First-principles data

Ca3SrNb2O9 in P-3m1 / r²SCAN+rVV10 / unit cell volume: 222.9 Å³ / number of formula units Z: 1 / volume per atom: 14.86 Å³
tetragonal GaAl2P2As in I-4m2, tetragonal / PBEsol+D3 / volume of the conventional unit cell: 252.3 Å³ / number of formula units Z: 2
tetragonal TlYGe2N4 in I-4, tetragonal / PBEsol / volume of the unit cell: 228.9 Å³ / number of atoms in the cell: 16 / volume per atom: 14.30 Å³
Ti3TaIn2C2 in P3m1 / BLYP / unit cell volume (8 atoms): 128.1 Å³
monoclinic MoSeTe in C2/m, monoclinic / optB88-vdW / conventional cell volume (12 atoms): 286.5 Å³
β-Sn in I41/amd / MACE-MPA-0 (machine-learned potential) / cell volume V: 113.7 Å³ / number of atoms in the cell: 4 / volume per atom: 28.44 Å³
tetragonal Pb2HfSnO6 in P4/mmm, tetragonal / LDA / unit-cell volume (10 atoms): 135.2 Å³ / volume per atom: 13.52 Å³
trigonal MnFeGa6N8 in P3m1, trigonal / r2SCAN / volume of the conventional unit cell: 184.5 Å³ / number of formula units Z: 1
orthorhombic Ta5WMo6 in Immm, orthorhombic / r2SCAN / unit cell volume (Z = 2): 395.3 Å³
Ba3PdV4(PO4)8 in C2/m / r²SCAN+U / unit-cell volume: 1249 Å³ / number of atoms in the cell: 96
tetragonal Hf2ZrSiO8 in I-4m2, tetragonal / PBEsol / unit cell volume (Z = 2): 286.1 Å³ / volume per atom: 11.92 Å³
tetragonal V3Mo2Ru in P4/mmm, tetragonal / optB88-vdW / volume of the unit cell: 84.79 Å³ / number of atoms in the cell: 6
tetragonal RbKN6 in I422, tetragonal / HSEsol / volume of the unit cell (16 atoms): 275.3 Å³
monoclinic Ga4BNP4 in Cm, monoclinic / HSE06 / cell volume V: 329.0 Å³ / number of atoms in the cell: 20
ZrAs2O5 in C2/c / r²SCAN+rVV10 / cell volume V (32 atoms): 455.7 Å³ / volume per atom: 14.24 Å³
monoclinic Ba13GeO14 in P21/m, monoclinic / r2SCAN / volume of the unit cell (56 atoms): 1184 Å³